formula  space group  system  functional  remark  result
MgCdInBi  Pmmm  under uniaxial strain of -0.8% in the [001] direction  MACE-MPA-0 (machine-learned potential)  doubtful: it relaxed to a cell whose proportions differ from the given one's by over 8%  E(ε) − E(0) 0.104 meV per atom; uniaxial stress (+ tensile, − compressive) -0.153 GPa
C12H12Cl4N2Pt  P-1  -  r2SCAN+rVV10 shifted to the HSE06 gap  -  zero-frequency electronic refractive index 1.95; electronic dielectric constant 3.81; real part of the complex refractive index at 589 nm 2.14; optical birefringence (λ → ∞) 0.587; birefringence value (Δn) at λ = 589 nm 0.777; direct optical absorption onset E_onset at 1 μm⁻¹ 2.13 eV
Tc4C  R-3m  -  DFT (r2SCAN)  -  rigidity modulus 148 GPa; elastic modulus 386 GPa
(101)-oriented chalcopyrite BeGeAs2 surface  -  outermost layer half a plane of As, subsurface Be  DFT (r2SCAN)  -  surface energy σ 1.1 J/m^2
LaAcO2Te  I4mm  at a temperature of 600 K  DFT (r2SCAN)  -  frequency at 50% cumulative lattice thermal conductivity 58 1/cm; frequency at 90% cumulative lattice thermal conductivity 324 1/cm
PuTa3O10  Fddd  -  hybrid DFT (HSE06)  -  calculated E_g^dir 4.34 eV
Cs2MoOS3  Pnma  -  r2SCAN+rVV10  -  E above hull 5 meV per atom; E_coh 4.28 eV per atom; mass density 3.71 g/cc
TmSb  Fm-3m  -  r2SCAN+SOC  The undoped crystal's own electrons and holes change the coefficient by 10 μV/K or more up to 10²¹ per cm³ at 300 K, up to 10²¹ at 600 K and up to 10²¹ at 900 K, and the second set's often at heavier doping and lower temperature too. Those values, of which some even have their sign reversed, hang on the overlap, and on giving electrons and holes the same relaxation time. r2SCAN can close a real gap. In the DFT code and without spin-orbit coupling, HSE06 gives these bands no gap  thermoelectric power of the undoped crystal at room temperature -7 μV/K; thermoelectric power of the undoped crystal at 600 K -13 μV/K; thermoelectric power of the undoped crystal at 900 K -18 μV/K